We ran r2SCAN on VPt2Al4 in R-3m and found that its elastic constant (C11) is 295 GPa, its elastic constant (C12) is 109 GPa, its elastic constant (C13) is 81.8 GPa, its elastic constant (C33) is 298 GPa, its elastic constant (C44) is 72.5 GPa and its elastic constant (C14) is -13.5 GPa.
We ran r²SCAN+rVV10 on I4 Li2 Sr1 in C2/m and found that its electrons per atom (filled shells, I 5p) is 5.7 and its band centre from the valence band top (filled shells, I 5p) is -1.19 eV.
When Pd1 Rb1 Se1 in C2/m is calculated with r²SCAN+rVV10, the interband ε2 (3 eV) is 1.3 and the interband ε2 (5 eV) is 5.4.
We ran HSE12 on Cs1 K1 Pd1 Si2 in P3m1 (on the lattice of CsRbPdSi2) and found that its electron effective mass is 0.36 electron masses.
We ran r2SCAN on Co1 Hf1 Zn3 in P2$_1$/m (remark: metallic, and in good metals electrons carry most of the heat) and found that its bulk over shear modulus is 3.24, its longitudinal sound speed is 4.17 km/s, its transverse sound speed is 1.95 km/s, its mean sound speed is 2.20 km/s, its Debye temperature is 267 K and its minimum lattice thermal conductivity is 0.75 W/(m K).
When Au1 Zn1 Zr1 in P-6m2 is calculated with r2SCAN, the states at Fermi level with spin-orbit coupling is 0.52 per eV per atom.
When ordered Sr$_{0.2}$Ca$_{0.8}$S in C2/m (at 300 K) is calculated with r2SCAN, the lattice thermal conductivity within one 100 nm grain (a) is 5.4 W/(m K), the lattice thermal conductivity within one 100 nm grain (b) is 7.3 W/(m K) and the lattice thermal conductivity within one 100 nm grain (c) is 5.0 W/(m K).
When Au4 Ga1 Sr1 in Cmcm is calculated with r2SCAN, the colour CIELAB (L*) is 89, the colour CIELAB (a*) is -2, the colour CIELAB (b*) is 6 and the colour CIELAB (C*) is 6.
When B2 Co5 Hf3 in P4/mbm is calculated with r2SCAN, the field gradient Vzz (B) is -0.28 ×10²¹ V/m², the field gradient's asymmetry (B) is 0.37, the quadrupole coupling size (B) is 0.270 MHz and the highest NQR line (B) is 0.138 MHz.
When SrAgScSe3 in P21/m is calculated with HSE06 with spin–orbit coupling, the undoped Seebeck coefficient (900 K) is -169 μV/K.
When hexagonal tungsten carbide (11-20)/rhombohedral nickel titanate (0001) is calculated with r²SCAN+rVV10, the shortest distance across is 1.98 Å and the interface dipole is 1.49 eV.
When Ce1 N4 Th3 in Cmmm is calculated with r2SCAN, the states at Fermi level with spin-orbit coupling is 0.47 per eV per atom.
When In5 Ir2 Y1 in Immm is calculated with r2SCAN, the electrons per atom (filled shells, In 5p) is 2.1 and the band centre from the Fermi level (filled shells, In 5p) is -3.72 eV.
When NbSeS in R3m (1 + 1 superlattice) is calculated with HSE06+D3(BJ), the elastic constant C33 is 84.53 GPa, the elastic constant C44 is 20.63 GPa and the Poisson's ratio (Hill average) is 0.233.
When Ag1 Cl6 Cr1 Rb2 in P-3m1 is calculated with r²SCAN+U+rVV10, the distance to the next valence band of its spin is 0.00 eV.
We ran r2SCAN on ordered Mg$_{0.4}$Zn$_{0.6}$ in Fdd2 and found that its reflectance (450 nm) is 84 %, its reflectance (550 nm) is 85 %, its reflectance (633 nm) is 86 % and its reflectance (650 nm) is 86 %.